DFT results

| Compound | Symmetry | Functional | Result |
|---|---|---|---|
| AlZn2PdSr | Imm2 | DFT (r2SCAN) | Im ε_inter at ħω = 3 eV 4.3; Im ε_inter at ħω = 5 eV 4.0 |
| La2Pd2Te | P4/mbm | r²SCAN+rVV10 | Im ε_inter at ħω = 3 eV 12; Im ε_inter at ħω = 5 eV 9.6 |
| ErRe2 | P63/mmc | DFT (r2SCAN) | Im ε_inter at ħω = 0.5 eV 68; Im ε_inter at ħω = 0.75 eV 67; Im ε_inter at ħω = 1 eV 48; Im ε_inter at ħω = 1.25 eV 47; Im ε_inter at ħω = 1.5 eV 41; Im ε_inter at ħω = 2 eV 28 |
| Ga3Zn3Ti | R-3m | DFT (r2SCAN) | Im ε_inter at ħω = 3 eV 25; Im ε_inter at ħω = 5 eV 8.4 |
| Co5TiY4 | P4/mmm | DFT (r2SCAN) | Im ε_inter at ħω = 0.5 eV 25; Im ε_inter at ħω = 0.75 eV 11; Im ε_inter at ħω = 1 eV 10; Im ε_inter at ħω = 1.25 eV 14; Im ε_inter at ħω = 1.5 eV 16; Im ε_inter at ħω = 2 eV 21 |
| CuBa2TlO5 | P4/mmm | DFT (r2SCAN) | Im ε_inter at ħω = 3 eV 2.0; Im ε_inter at ħω = 5 eV 2.3 |
| Zn3AgSc2 | Pmm2 | DFT (r2SCAN) | Im ε_inter at ħω = 0.5 eV 72; Im ε_inter at ħω = 0.75 eV 48; Im ε_inter at ħω = 1 eV 27; Im ε_inter at ħω = 1.25 eV 24; Im ε_inter at ħω = 1.5 eV 18; Im ε_inter at ħω = 2 eV 10 |
| ZnIrRhSc | Pmmm | DFT (r2SCAN) | Im ε_inter at ħω = 0.5 eV 53; Im ε_inter at ħω = 0.75 eV 22; Im ε_inter at ħω = 1 eV 18; Im ε_inter at ħω = 1.25 eV 15; Im ε_inter at ħω = 1.5 eV 16; Im ε_inter at ħω = 2 eV 19 |
| Sn4PdLa | Cmcm | DFT (r2SCAN) | Im ε_inter at ħω = 0.5 eV 66; Im ε_inter at ħω = 0.75 eV 49; Im ε_inter at ħω = 1 eV 38; Im ε_inter at ħω = 1.25 eV 33; Im ε_inter at ħω = 1.5 eV 34; Im ε_inter at ħω = 2 eV 27 |
| Ca3Pd8In | R3m | DFT (r2SCAN) | Im ε_inter at ħω = 3 eV 9.7; Im ε_inter at ħω = 5 eV 5.7 |
| Rh3MgLa2Sb4 | P-4m2 | DFT (r2SCAN) | Im ε_inter at ħω = 0.5 eV 45; Im ε_inter at ħω = 0.75 eV 23; Im ε_inter at ħω = 1 eV 22; Im ε_inter at ħω = 1.25 eV 15; Im ε_inter at ħω = 1.5 eV 14; Im ε_inter at ħω = 2 eV 12 |
| Pt4SrB | P6/mmm | DFT (r2SCAN) | Im ε_inter at ħω = 3 eV 13; Im ε_inter at ħω = 5 eV 5.3 |
| CuPt4La2Sb3 | P-4m2 | DFT (r2SCAN) | Im ε_inter at ħω = 3 eV 11; Im ε_inter at ħω = 5 eV 7.9 |
| Fe3HfB2 | P6/mmm | DFT (r2SCAN) | Im ε_inter at ħω = 0.5 eV 40; Im ε_inter at ħω = 0.75 eV 31; Im ε_inter at ħω = 1 eV 36; Im ε_inter at ħω = 1.25 eV 30; Im ε_inter at ħω = 1.5 eV 22; Im ε_inter at ħω = 2 eV 21 |
| Pt3Ge2 | Cmcm | DFT (r2SCAN) | Im ε_inter at ħω = 3 eV 14; Im ε_inter at ħω = 5 eV 9.3 |
| YCu2Al | P63/mmc | DFT (r2SCAN) | Im ε_inter at ħω = 0.5 eV 51; Im ε_inter at ħω = 0.75 eV 29; Im ε_inter at ħω = 1 eV 25; Im ε_inter at ħω = 1.25 eV 17; Im ε_inter at ħω = 1.5 eV 11; Im ε_inter at ħω = 2 eV 15 |
| SrAgZnSi2 | I-4m2 | DFT (r2SCAN) | Im ε_inter at ħω = 0.5 eV 7.4; Im ε_inter at ħω = 0.75 eV 9.4; Im ε_inter at ħω = 1 eV 7.8; Im ε_inter at ħω = 1.25 eV 6.6; Im ε_inter at ħω = 1.5 eV 16; Im ε_inter at ħω = 2 eV 15 |
| InAg3Sr | Cm | DFT (r2SCAN) | Im ε_inter at ħω = 3 eV 5.1; Im ε_inter at ħω = 5 eV 3.8 |
| PtY2S | R-3m | DFT (r2SCAN) | Im ε_inter at ħω = 3 eV 4.6; Im ε_inter at ħω = 5 eV 9.7 |
| CaSb3 | C2/m | r²SCAN+rVV10 | Im ε_inter at ħω = 3 eV 19; Im ε_inter at ħω = 5 eV 7.9 |
| HfSc | Pmmn | DFT (r2SCAN) | Im ε_inter at ħω = 0.5 eV 37; Im ε_inter at ħω = 0.75 eV 32; Im ε_inter at ħω = 1 eV 28; Im ε_inter at ħω = 1.25 eV 25; Im ε_inter at ħω = 1.5 eV 20; Im ε_inter at ħω = 2 eV 20 |
| niobium disulphide | R-3m | r²SCAN+rVV10 | Im ε_inter at ħω = 3 eV 2.4; Im ε_inter at ħω = 5 eV 10 |
| Bi2AuBa | Cmcm | r²SCAN+rVV10 | Im ε_inter at ħω = 3 eV 13; Im ε_inter at ħω = 5 eV 7.2 |
| Bi2PbTlCs | I-4m2 | r²SCAN+rVV10 | Im ε_inter at ħω = 3 eV 15; Im ε_inter at ħω = 5 eV 4.6 |